DFT results

crystal, space group, case, theory, remark, result
C₂₆H₂₀Eu₂N₄O₁₈, "P1̄, no. 2", -, r²SCAN+rVV10 shifted to the HSE06 gap, -, direct-transition absorption onset at α = 1 × 10⁴ cm⁻¹ 2.81 eV; computed absorption onset energy minus bandgap 0.01 eV; direct-transition absorption onset at α = 10 × 10⁴ cm⁻¹ 5.65 eV; direct absorption coefficient at 589 nm 0.00 per μm; η_max of an ideal 0.5 μm thick solar cell (direct transitions only) 6.8 %
KIrCl2F4, P42/mcm, -, r²SCAN, -, m* of holes parallel to the (001) plane 7.5 m0
titanium gold carbide (Ti₂AuC), "Cmcm, no. 63", -, r²SCAN, -, Ti 3d electron count per atom (filled states) 2.8; mean energy of the filled titanium 3d states measured from the Fermi level -2.31 eV; Au 5d electron count per atom (filled states) 9.6; mean energy of the filled gold 5d states measured from the Fermi level -4.89 eV; C 2p electron count per atom (filled states) 3.4; mean energy of the filled carbon 2p states measured from the Fermi level -3.40 eV
zinc chromium telluride (ZnCr₂Te₄), "Fd3̄m, no. 227", -, r²SCAN, -, "width of the hyperbolic energy window 0.00 eV; CIE 1976 a,b chroma 2; CIE L* 69; a* (redness/greenness) -1; CIE b* 1; solar absorptivity of a planar surface 62 %"
sodium selenide (Na₂Se), "Fdd2, no. 43", -, HSE, -, min. optical phonon freq. at Γ (imag. as negative) 23.08 cm-1
La₂GeBr₂, "P3̄m1, no. 164", under +1.12% shear between [11̄00] and [112̄0], PBEsol+D3(BJ), -, "computed direct gap Eg,dir 0.316 eV"
hexagonal close-packed Zr, -, isolated Al impurity, r²SCAN, it replaces Zr, solution energy relative to the elemental solute -0.90 eV; enthalpy of solution at saturation 0.34 eV; volume change -9.3 Å³ per solute atom; strongest solute–vacancy binding energy among neighboring sites -0.05 eV
intermetallic Mn₂FeZn, "P4/mmm, no. 123", -, HSE, doubtful: it relaxed to a cell whose proportions differ from the given one's by over 8%, magnetic moment 2.7 Bohr magnetons per atom